formula  space group  method  result
Mn4GeS8  F222  r2SCAN  elastic constant C11 83.5 GPa; elastic constant C12 35.6 GPa; elastic constant C13 13.6 GPa; elastic constant C22 90.6 GPa; elastic constant C23 12.3 GPa; elastic constant C33 16.6 GPa
Ga2Cr2V  C2/m, no. 12  r2SCAN  elastic constant C46 14.8 GPa
Pd7LaAs2  I4/mmm, no. 139  r2SCAN  elastic constant C11 178 GPa; elastic constant C12 119 GPa; elastic constant C13 103 GPa; elastic constant C33 192 GPa; elastic constant C44 36.4 GPa; elastic constant C66 26.0 GPa
GaSnIrS2  Cm  r2SCAN  elastic constant C11 206 GPa; elastic constant C12 59.7 GPa; elastic constant C13 72.5 GPa; elastic constant C22 170 GPa; elastic constant C23 69.2 GPa; elastic constant C33 153 GPa